With r2SCAN+rVV10, we obtain for fluorite-type SrCl₂ (at 300 K) a median mean free path Λ of thermal energy carriers of 8.5 nm, a median group velocity of heat-carrying phonons of 2.6 km s⁻¹ and a median lifetime of the phonons responsible for heat conduction of 3.1 ps.